| compound | space group | system | functional | result |
|---|---|---|---|---|
| rubidium radium iron fluoride RbRa2Fe2F9 | P1 | - | r2SCAN+U | calculated least direct gap 3.44 eV; calculated band gap with spin-orbit coupling 3.41 eV |
| AgF2O6S2 | P21/c | - | HSE06 hybrid DFT | calculated least direct gap 2.29 eV |
| strontium cadmium antimonide SrCd2Sb2 | P-3m1 | on the r2SCAN+rVV10 structure | G₀W₀@r2SCAN | calculated least direct gap 0.73 eV |
| rubidium sodium actinium bromide RbNa2AcBr6 | R3 | - | r2SCAN+rVV10 | calculated least direct gap 5.01 eV; calculated band gap with spin-orbit coupling 4.85 eV |
| BaCaMoO6Sr | F-43m | - | HSE06 hybrid DFT | calculated least direct gap 3.50 eV; calculated band gap with spin-orbit coupling 3.43 eV |
| barium calcium silicide BaCaSi | Pnma | - | HSE06 hybrid DFT | calculated least direct gap 0.66 eV |
| scheelite-type GeO4Pu | - | - | HSE06 hybrid DFT | calculated least direct gap 3.32 eV; calculated band gap with spin-orbit coupling 3.19 eV |
| Ba4ISbTe2 | P2/m | - | r2SCAN+rVV10 | calculated least direct gap 0.53 eV; calculated band gap with spin-orbit coupling 0.41 eV |
| magnesium titanium oxide Mg2Ti3O8 | P63mc | - | r2SCAN meta-GGA | calculated least direct gap 3.28 eV |
| AcCoTcO6 | P312 | - | HSE06 hybrid DFT | calculated least direct gap 1.92 eV |
| potassium sodium manganese bromide K3Na3MnBr8 | R-3m | - | HSE06 hybrid DFT | calculated least direct gap 4.79 eV |
| rubidium zinc platinum fluoride Rb2Zn3PtF12 | R-3m | - | HSE06 hybrid DFT | calculated least direct gap 4.09 eV; calculated band gap with spin-orbit coupling 4.10 eV; calculated least direct gap with spin-orbit coupling 4.14 eV |
| Cs2HIS | P21/m | - | HSE06 hybrid DFT | calculated least direct gap 4.54 eV; calculated band gap with spin-orbit coupling 4.48 eV |
| C3H4CuN3S | P21/c | - | HSE06 hybrid DFT | calculated least direct gap 3.87 eV; calculated band gap with spin-orbit coupling 3.73 eV |
| Al3BC | P63/mmc | - | HSE06 hybrid DFT | calculated least direct gap 2.34 eV |
| Mg2GaSbO6 | R3 | - | HSE06 hybrid DFT | calculated least direct gap 4.71 eV; calculated band gap with spin-orbit coupling 4.55 eV; density 5.40 g/cm³; energy above competing phases 30 meV/atom |
| Tl3PuS3 | P21/m | - | HSE06 hybrid DFT | calculated least direct gap 1.45 eV |
| Na2NbSe3 | P-1 | - | HSE06 hybrid DFT | calculated least direct gap 1.26 eV; calculated band gap with spin-orbit coupling 1.23 eV |
| AsSbSe3 | P21/c | - | r2SCANh | calculated least direct gap 2.35 eV; calculated band gap with spin-orbit coupling 2.19 eV; density 4.80 g/cm³; energy above competing phases 8 meV/atom |
| nickel iron indium oxide NiFeInO4 | P21/m | - | r2SCAN+U | calculated least direct gap 2.34 eV |
| PbCu2(AsO4)(OH)3·2H2O | P21/c | - | HSE06 hybrid DFT | calculated least direct gap 4.06 eV; calculated band gap with spin-orbit coupling 4.05 eV |
| AlB12H12 | P-1 | - | HSE06 hybrid DFT | calculated least direct gap 2.04 eV |
| Na2PuCl5 | Cmcm | - | HSE06 hybrid DFT | calculated least direct gap 3.60 eV |
| Ba3Pd2ThO9 | P-3m1 | - | HSE06 hybrid DFT | calculated least direct gap 1.82 eV; calculated band gap with spin-orbit coupling 1.78 eV; calculated least direct gap with spin-orbit coupling 1.78 eV |